[r2SCAN+rVV10] β-V2O5, temperature: 300 K: median mean free path of heat-carrying phonons = 19 nm, median group velocity of heat-carrying phonons = 3.3 km s⁻¹, median τ of heat-carrying phonons = 5.8 ps
[r2SCAN+SOC] BaLaCrO4 (I4mm): Cr orbital moment for magnetization along the c axis = -0.022 μB, Cr orbital moment for magnetization along [1 −1 0] = -0.024 μB
[r2SCAN+rVV10] C11H14N2OS (P-1): electron effective mass = 4.80 m_0
[r2SCAN+U] Mn4O7 (P-1, No. 2): convex hull distance ΔE_hull = 36 meV/atom, crystallographic density Dx = 5.00 g/cm³
[r2SCANh] lonsdaleite Si, strained +4.5% in shear between [1-100] and [0001]: computed Eg^dir = 1.750 eV, ΔE vs. the undeformed cell = 6.984 meV/atom, shear component of the stress tensor = 2.474 GPa [measured: unstrained Si (Fd-3m): smallest direct gap 3.48 eV]
[r2SCAN+rVV10 with HSE06 band edges] BaCa5Te6 (C2/m), I on Te's site, site 8j at 0.24 0.33 0.74 (remark: further charges may be stable): transition level ε(0/1+) measured down from the CBM = 0.04 eV
[r2SCAN] Li5ReO5 (C2/m, No. 12): maximum integrated spin magnetization within an atomic sphere = 0.79 μB
[PBEsol] YAsO3 (R3m): lowest q = 0 optical phonon frequency ν_opt (minus sign if imaginary) = 133.1 cm⁻¹, average ε∞ = 3.492, direction-averaged n(0) = 1.869, extraordinary minus ordinary refractive index = -0.090
[r2SCAN] Ta2W4Mo3 (I4mm): E_f = -0.12 eV/atom
[HSE06+SOC] SnW2O8 (P2/c, No. 13), holes (remark: The holes are so heavy that they may hop rather than move in bands, which the calculation assumes): Seebeck coefficient at 600 K and a carrier concentration of 1e+18 cm⁻³ = 840 μV K⁻¹, Seebeck coefficient at 600 K and a carrier concentration of 1e+19 cm⁻³ = 642 μV K⁻¹, Seebeck coefficient at 600 K and a carrier concentration of 1e+20 cm⁻³ = 443 μV K⁻¹, Seebeck coefficient at 600 K and a carrier concentration of 1e+21 cm⁻³ = 244 μV K⁻¹
[r2SCAN] CsNp(SO4)2 (P21/c): G-modulus = 16.2 GPa, modulus of elasticity = 41.5 GPa, Poisson's ratio = 0.28, crystallographic density Dx = 5.04 g/cm³, bulk modulus = 29.4 GPa, A^U = 0.71
[r2SCAN] HfFeRhGa (F-43m): relative change in magnetic moment per unit volumetric strain, (dM/M)/(dV/V) = 6.01, bulk modulus = 173 GPa
[r2SCAN] wurtzite AlN, Sc–vacancy complex (ScAl–VAl) (remark: Sc_Al–v_Al can rearrange into a lower defect): relative energy of the most stable configuration found at 4.37 Å separation (q = -3, closest pair set to zero) = 0.30 eV
[r2SCAN] Rh8FeCo (Cmmm, No. 65): E_f = -0.02 eV/atom
[HSE06] Cs3HoTm2Se6 (C2/m) (remark: 4f levels left out): computed minimum direct energy gap = 3.08 eV
[r2SCAN+U] Y3UO7 (Cmcm, No. 63): abs(m_spin) on U (SOC) = 0.79 μB, net spin moment μS from a spin-orbit calculation = 0.93 μB per formula unit
[r2SCAN] Sr2PdAu3Ga4 (P-4m2): N(EF) including spin-orbit coupling = 0.45 per eV per atom
[r2SCAN+rVV10] C18H5F5 (P-1): electron DOS effective mass = 11 m_0, effective density of states for electrons at room temperature = 8.7e+20 cm⁻³, energy difference between the first and second conduction bands = 0.03 eV, hole eff. mass = 25 m_0, hole density-of-states effective mass = 13 m_0, effective DOS Nv (T = 300 K) = 1.2e+21 cm⁻³
[r2SCAN] PuAl3 (R-3m, No. 166): plutonium 6d occupation number per atom = 3.2, occupied Pu 6d band centre relative to EF = -2.57 eV, plutonium 5f occupation number per atom = 5.3, occupied Pu 5f band centre relative to EF = -0.95 eV, aluminum 3p occupation number per atom = 1.8, occupied Al 3p band centre relative to EF = -2.84 eV
[r2SCAN shifted to the HSE06 gap+SOC] Na2LiIrH6 (P-3m1, No. 164): long-wavelength index of refraction = 1.76, high-frequency relative permittivity = 3.08, refractive index n (λ = 589 nm) = 1.79, static electronic birefringence = 0.044, birefringence (λ = 589 nm) = 0.049, νd = 30
[SCAN] TaNb2 (Cmmm, No. 65): density of states within about 0.2 eV of the Fermi energy = 1.431 states/eV per atom
[r2SCAN+rVV10] CsSmZnTe3 (Cmcm, No. 63): Cs RMS displacement per axis at 298 K = 0.162 Å, Sm RMS displacement per axis at 298 K = 0.118 Å, Zn RMS displacement per axis at 298 K = 0.136 Å, Te RMS displacement per axis at 298 K = 0.118 Å
[r2SCAN] NbCo4P2 (P42/mnm): maximum on-site magnetic moment = 1.24 μB, magnetization = 0.00 T, abs(P(EF)) = 0.00 %, E(lowest non-FM order) − E(FM) = -4 meV per magnetic atom
[r2SCAN+rVV10] Cmc21 Si2N2O(010) on Pnnm CaBr2(110): interfacial work of separation = 0.84 J m-2, shortest interatomic distance across the interface = 2.28 Å, interface dipole barrier = -0.99 eV